Computed values

Q: What does r²SCAN with HSE06's opening give for the amorphous-SiO2/mostly crystalline HfO2 interface with an oxide layer of Ra and Y in a 75:25 ratio (remark: a learned potential made the glass)?
A: The calculated slab band gap is 4.533 eV.

Q: What does r²SCAN with HSE06's opening give for amorphous SiO2/largely crystalline HfO2 with an oxide layer of 50% Ba and 50% La, at 3.6×10¹⁴ cations/cm² (remark: a learned potential made the glass; this method failed its lab check)?
A: The calculated slab band gap is 4.935 eV.

Q: What does r²SCAN with HSE06's opening give for the amorphous-SiO2/mostly crystalline HfO2 interface with an oxide layer of Al and Tm in a 50:50 ratio (remark: a learned potential made the glass; 4f levels left out)?
A: The calculated slab band gap is 4.952 eV.

Task: estimate the r²SCAN with HSE06's opening result for the amorphous-SiO2/mostly crystalline HfO2 interface with an oxide layer of Ga and Mo in a 75:25 ratio (remark: a learned potential made the glass).
Answer: calculated slab band gap 3.572 eV